Q: What does PET-OMAD-S (machine-learned potential) give for CSi<sub>5</sub>Sn<sub>4</sub> [R3m, #160] (remark: without LO-TO splitting)?
A: The highest Γ-point phonon frequency is 543 1/cm.

Task: estimate the r2SCAN+rVV10 result for glassy C<sub>80</sub>H<sub>20</sub> (density 2.310 g/cm³) (remark: a learned potential made the glass).
Answer: harmonic heat capacity at 500 K 1.39 kJ/(kg K) and harmonic heat capacity at 600 K 1.60 kJ/(kg K)

Task: estimate the r2SCAN+rVV10 with HSE06 band edges result for N on Se's site in InSiSe3 [C2/m] (site 4i at 0.14 0 0.92, in the growth that favours it most).
Answer: E<sub>form</sub> (E<sub>F</sub> at midgap) 2.32 eV

Task: estimate the DFT-r2SCAN result for the Mössbauer hyperfine parameters of 121Sb in NdOs<sub>4</sub>Sb<sub>12</sub> [Im-3, #204].
Answer: Sb IS vs. InSb 0.05 mm/s, electric quadrupole interaction parameter eQV_zz for antimony 8.85 mm/s, principal EFG component V<sub>zz</sub> at the Sb site -20.2 ×10²¹ V/m² and η<sub>Q</sub>(Sb) 0.47